DFT results

[r2SCAN+rVV10] Rb₂AgTaS₄ [Fddd, No. 70]: high-frequency edge of the phonon DOS = 430 cm-1, average phonon frequency = 164 cm-1, Debye temperature from the mean lattice vibrational frequency = 314 K, largest phonon DOS gap = 141 cm-1, zero-point energy (ZPE) = 30.4 meV/atom, specific heat at constant volume at 298 K = 0.314 J/(g K)
[DFT (r2SCAN)] Na2HPO4 [P21/c]: high-frequency edge of the phonon DOS = 2772 cm-1, maximum ω_LO(Γ) = 2772 cm-1, average phonon frequency = 570 cm-1, Debye temperature from the mean lattice vibrational frequency = 1093 K, largest phonon DOS gap = 1157 cm-1, zero-point energy (ZPE) = 106.0 meV/atom
[DFT (r2SCAN)] BiCuO3 [P21/c]: high-frequency edge of the phonon DOS = 676 cm-1, maximum ω_LO(Γ) = 661 cm-1, average phonon frequency = 324 cm-1, Debye temperature from the mean lattice vibrational frequency = 622 K, largest phonon DOS gap = 34 cm-1, zero-point energy (ZPE) = 60.3 meV/atom
[DFT (r2SCAN)] MgCuSn [F-43m]: high-frequency edge of the phonon DOS = 245 cm-1, average phonon frequency = 158 cm-1, Debye temperature from the mean lattice vibrational frequency = 304 K, largest phonon DOS gap = 54 cm-1, zero-point energy (ZPE) = 29.5 meV/atom, specific heat at constant volume at 298 K = 0.343 J/(g K)
[DFT (r2SCAN)] LaRhSbO₆ [P312, No. 149] (remark: may be too low, without LO-TO splitting): high-frequency edge of the phonon DOS = 698 cm-1
[r2SCAN+rVV10] ZnGeF4 [P-1]: high-frequency edge of the phonon DOS = 603 cm-1, maximum ω_LO(Γ) = 603 cm-1, average phonon frequency = 245 cm-1, Debye temperature from the mean lattice vibrational frequency = 470 K, largest phonon DOS gap = 0 cm-1, zero-point energy (ZPE) = 45.5 meV/atom
[DFT (r2SCAN)] titanite (CaTiSiO₅) [C2/c, No. 15]: high-frequency edge of the phonon DOS = 1022 cm-1, maximum ω_LO(Γ) = 1009 cm-1, average phonon frequency = 433 cm-1, Debye temperature from the mean lattice vibrational frequency = 831 K, largest phonon DOS gap = 64 cm-1, zero-point energy (ZPE) = 80.6 meV/atom
[DFT (r2SCAN)] chalcopyrite CuAlS2 [I-42d]: high-frequency edge of the phonon DOS = 492 cm-1, maximum ω_LO(Γ) = 492 cm-1, average phonon frequency = 252 cm-1, Debye temperature from the mean lattice vibrational frequency = 484 K, largest phonon DOS gap = 60 cm-1, zero-point energy (ZPE) = 46.9 meV/atom
[DFT (r2SCAN)] CoP₃ [Im3̄, No. 204] (remark: may be too low, without LO-TO splitting): high-frequency edge of the phonon DOS = 487 cm-1
[DFT (r2SCAN)] Sr2LaRuO6 [P21/c]: high-frequency edge of the phonon DOS = 714 cm-1, average phonon frequency = 286 cm-1, Debye temperature from the mean lattice vibrational frequency = 549 K, largest phonon DOS gap = 117 cm-1, zero-point energy (ZPE) = 53.2 meV/atom, specific heat at constant volume at 298 K = 0.405 J/(g K)
[DFT (r2SCAN)] MgIn₂SnO₆ [R3, No. 146]: high-frequency edge of the phonon DOS = 659 cm-1, maximum ω_LO(Γ) = 659 cm-1, average phonon frequency = 353 cm-1, Debye temperature from the mean lattice vibrational frequency = 678 K, largest phonon DOS gap = 24 cm-1, zero-point energy (ZPE) = 65.7 meV/atom
[r2SCAN+U] BaCo₃(P₂O₇)₂ [P2₁/c, No. 14]: high-frequency edge of the phonon DOS = 1223 cm-1, maximum ω_LO(Γ) = 1223 cm-1, average phonon frequency = 478 cm-1, Debye temperature from the mean lattice vibrational frequency = 917 K, largest phonon DOS gap = 161 cm-1, zero-point energy (ZPE) = 88.9 meV/atom
[DFT (r2SCAN)] Hf2ON2 [I4/mmm]: high-frequency edge of the phonon DOS = 952 cm-1, maximum ω_LO(Γ) = 952 cm-1, average phonon frequency = 368 cm-1, Debye temperature from the mean lattice vibrational frequency = 706 K, largest phonon DOS gap = 36 cm-1, zero-point energy (ZPE) = 68.5 meV/atom
[DFT (r2SCAN)] La3Pd4Zn4 [Immm]: high-frequency edge of the phonon DOS = 200 cm-1, average phonon frequency = 108 cm-1, Debye temperature from the mean lattice vibrational frequency = 208 K, largest phonon DOS gap = 0 cm-1, zero-point energy (ZPE) = 20.1 meV/atom, specific heat at constant volume at 298 K = 0.242 J/(g K)
[r2SCAN+U] LuTiO₃ [Pnma, No. 62]: high-frequency edge of the phonon DOS = 689 cm-1, maximum ω_LO(Γ) = 689 cm-1, average phonon frequency = 335 cm-1, Debye temperature from the mean lattice vibrational frequency = 642 K, largest phonon DOS gap = 43 cm-1, zero-point energy (ZPE) = 62.3 meV/atom
[r2SCAN+rVV10] Tl₂PbHfS₄ [C2/c, No. 15]: high-frequency edge of the phonon DOS = 326 cm-1, average phonon frequency = 138 cm-1, Debye temperature from the mean lattice vibrational frequency = 265 K, largest phonon DOS gap = 25 cm-1, zero-point energy (ZPE) = 25.7 meV/atom, specific heat at constant volume at 298 K = 0.206 J/(g K)